{"formula": "HfZr2In3", "sg": "Cmmm", "xc": "r2SCAN meta-GGA", "reflectance at 450 nm [%]": 45, "reflectance at 550 nm [%]": 46, "reflectance at 633 nm [%]": 49, "reflectance at 650 nm [%]": 49}
{"formula": "Rb3V2Cl2F5", "sg": "I4/mmm", "xc": "r²SCAN+U shifted to the HSE06 gap", "absorption threshold for vertical transitions at α = 1 μm⁻¹ [eV]": 5.60, "theoretical energy difference ΔE (absorption onset minus band gap) [eV]": 1.11, "absorption threshold for vertical transitions at α = 10 μm⁻¹ [eV]": 5.93, "linear absorption coefficient (direct transitions, 589 nm) [per μm]": 0.00, "theoretical maximum power conversion efficiency of a 0.5 μm thick solar cell from direct absorption [%]": 0.0}
{"formula": "Pt2Cu", "sg": "Cmcm", "xc": "r2SCAN meta-GGA", "5d-projected electron count per Pt site in the occupied bands": 9.0, "occupied Pt 5d band center relative to the Fermi level [eV]": -3.23, "3d-projected electron count per Cu site in the occupied bands": 9.7, "occupied Cu 3d band center relative to the Fermi level [eV]": -2.30}
{"formula": "C2/c Y2MoO6(100) on I4mm BaSrTi2O6(110) [perovskite (100)]", "xc": "r²SCAN+rVV10", "interfacial work of separation [J m-2]": 1.41, "shortest nearest-neighbor distance across the interface [Å]": 1.97, "interface dipole potential step ΔV [eV]": 0.00655}
{"formula": "TaW2N3", "sg": "R32", "xc": "DFT-LDA", "cell volume per atom [A^3/atom]": 10.0}
{"formula": "TaAg2Cu3", "sg": "P4mm", "xc": "r²SCAN+D3(BJ)-ATM", "cell volume per atom [A^3/atom]": 14.3}
{"formula": "Mg2Ga2Se2S3", "sg": "P-3m1", "xc": "r²SCAN+rVV10 shifted to the HSE06 gap", "theoretical energy difference ΔE (absorption onset minus band gap) [eV]": 0.43, "absorption threshold for vertical transitions at α = 10 μm⁻¹ [eV]": 3.70, "linear absorption coefficient (direct transitions, 589 nm) [per μm]": 0.00, "theoretical maximum power conversion efficiency of a 0.5 μm thick solar cell from direct absorption [%]": 7.0}
{"formula": "ZnInCl3", "sg": "Cc", "xc": "r²SCAN+rVV10", "formation energy relative to the convex hull [meV/atom]": 15, "cohesive energy [eV atom⁻¹]": 2.90, "mass per unit volume [g/cm3]": 3.45}
{"formula": "TaV3CN3", "sg": "P4mm", "xc": "PET-OMat-S (machine-learned potential)", "remark": "without LO-TO splitting", "top zone-centre optical mode [cm-1]": 657}
{"formula": "P63/mcm Y5Ge3(0001)/I4/mmm Pa(110) interface", "xc": "r²SCAN+rVV10", "interfacial work of separation [J m-2]": 2.38, "shortest nearest-neighbor distance across the interface [Å]": 3.02, "contact potential difference Φ(Y5Ge3) − Φ(Pa) [eV]": 0.01}
{"formula": "Fe2GeO5", "sg": "P2/m", "case": "double counting: following, kelvin: 600", "xc": "PBEsol+DMFT at 600 K", "DMFT magnetic-ion character of the band-edge states (lesser of the two edge values, 0 if there is no gap or a broad band defines it) [%]": 4}
{"formula": "Pnma LaInO3(001)/F-43m TiPtGe(110) interface", "xc": "r²SCAN+rVV10", "interfacial work of separation [J m-2]": 2.79, "shortest nearest-neighbor distance across the interface [Å]": 1.88, "interface dipole potential step ΔV [eV]": -1.58}